Calculated properties

At the r²SCAN, harmonic level, BaS3 (P-421m) (element: Ba) shows an upper edge divided by lower edge of the lowest-frequency gap in the r2SCAN phonon spectrum (set to 1 without a gap) of 1.04, a zero-point vibrational energy (ZPVE) from the r2SCAN meta-GGA of 35.2 meV per atom, a lattice vibrational entropy (r2SCAN, T = 298 K) of 136.4 J/(mol K), an average vibrational frequency of Ba (r2SCAN) of 79 cm-1, a barium mean force constant ⟨F⟩ calculated with r2SCAN of 60 N/m and an RMS displacement of Ba along one axis at 0 K (r2SCAN) of 0.0423 Å.
At the PBEsol, harmonic level, NiSbAs (Pmn2₁) (element: Sb) shows an edge ratio ν_high/ν_low of the lowest-frequency vibrational band gap calculated with PBEsol (1 if no gap opens) of 1.06, a PBEsol zero-point energy of 31.3 meV per atom, a vibrational entropy at 298 K (PBEsol) of 99.3 J/(mol K), an average Sb vibrational frequency (PBEsol) of 130 cm-1, an average force constant of the Sb atoms from DFT-PBEsol of 140 N/m and a single-axis r.m.s. vibration amplitude of antimony at 0 K calculated with the PBEsol functional of 0.0357 Å.
At the PBEsol+DMFT level, TiCl2I (Cmcm) shows an electronic specific-heat coefficient γ of 16.096 mJ/(mol K²).
According to r²SCAN+rVV10, amorphous silicon zirconium oxynitride (Zr/(Si+Zr) = 0.07, N/(N+O) = 0.2) (remark: a learned potential made the glass; the cells have voids) has a vibrational entropy S_vib at room temperature of 1.60 k_B per atom and an E_ZPE of 104 meV per atom.
At the r²SCAN level, Cu₁₁Zn (P2/m) shows a hull distance of 2 meV per atom, an energy of cohesion of 3.72 eV atom⁻¹, an electronic DOS g(EF) of 0.28 per eV per atom, a band-structure Sommerfeld coefficient γ_band of 8.0 mJ/(mol K²) and a calculated density of 9.12 g/cm^3.
According to r²SCAN+rVV10, La5Se5S2 (C2/m) has a hull distance of 29 meV per atom, an energy of cohesion of 5.77 eV atom⁻¹, an electronic DOS g(EF) of 0.16 per eV per atom, a band-structure Sommerfeld coefficient γ_band of 4.6 mJ/(mol K²) and a calculated density of 5.52 g/cm^3.
According to r²SCAN, Ba2PtAu3Ga4 (P-4m2) has a hull distance of 23 meV per atom, an energy of cohesion of 3.82 eV atom⁻¹, an electronic DOS g(EF) of 0.52 per eV per atom, a band-structure Sommerfeld coefficient γ_band of 12.1 mJ/(mol K²), a calculated density of 9.95 g/cm^3 and a spin-orbit-corrected formation energy per atom of -0.682 eV atom⁻¹.
At the r²SCAN level, PuAsN (Cmcm) shows a hull distance of 70 meV per atom, an energy of cohesion of 4.75 eV atom⁻¹, an electronic DOS g(EF) of 0.44 per eV per atom, a band-structure Sommerfeld coefficient γ_band of 3.12 mJ/(mol K²), a calculated density of 10.25 g/cm^3 and a spin-orbit-corrected formation energy per atom of -1.157 eV atom⁻¹.
At the r²SCAN+U level, AgMn₂Cl₆ (P3̄1m) shows a hull distance of 13 meV per atom, an electronic DOS g(EF) of 0.50 per eV per atom, a band-structure Sommerfeld coefficient γ_band of 10.62 mJ/(mol K²) and a calculated density of 3.53 g/cm^3.
At the PBEsol+DMFT level, γ′-TaCo₃(311) surface (5.4 Å slab) shows an electronic specific-heat coefficient γ of 38.464 mJ/(mol K²).
According to PBEsol+DMFT, Ti₄Co₃Cu (Pmmm) has an electronic specific-heat coefficient γ of 31.208 mJ/(mol K²).
At the r²SCAN level, TiFeNiZn (F4̄3m) shows a hull distance of 109 meV per atom, an energy of cohesion of 4.06 eV atom⁻¹, an electronic DOS g(EF) of 0.61 per eV per atom, a band-structure Sommerfeld coefficient γ_band of 5.72 mJ/(mol K²) and a calculated density of 7.54 g/cm^3.
According to r²SCAN, Ba₃Pt₄Zn₄ (I4̄3m) has a hull distance of 36 meV per atom, an energy of cohesion of 3.86 eV atom⁻¹, an electronic DOS g(EF) of 0.29 per eV per atom, a band-structure Sommerfeld coefficient γ_band of 7.5 mJ/(mol K²), a calculated density of 9.59 g/cm^3 and a spin-orbit-corrected formation energy per atom of -0.657 eV atom⁻¹.
At the PET-MAD, harmonic, at constant volume, on a structure that the potential relaxed and DFT didn't level, SrMg₂O₃ (Immm) shows a harmonic heat capacity at 298 K by a learned potential of 117.0 J/(mol K).
At the r²SCAN level, TlBa₂CuHgO₅ (I4mm) shows a hull distance of 62 meV per atom, an energy of cohesion of 4.03 eV atom⁻¹, an electronic DOS g(EF) of 0.14 per eV per atom, a band-structure Sommerfeld coefficient γ_band of 3.4 mJ/(mol K²), a calculated density of 7.75 g/cm^3 and a spin-orbit-corrected formation energy per atom of -1.548 eV atom⁻¹.
At the ab initio molecular dynamics (r²SCAN, at a learned potential's melting point) level, ScNiAl₂ (Cmcm) shows a latent heat of fusion (AIMD) of 115.2 kJ/mol, a volume expansion on melting ΔV/Vs of 5.4 %, a volume per atom of the crystalline phase at the predicted melting temperature (DFT-MD) of 16.81 A^3/atom, a DFT-MD liquid density ρL at the computed Tm of 3.69 g/cm^3, a liquid-phase diffusion constant ⟨D⟩ averaged over all atoms at the computed melting point, from DFT-MD of 1.9 10⁻⁵ cm²/s and a liquid-phase Fermi-level DOS from first-principles molecular dynamics at the computed melting point of 0.57 per eV and atom.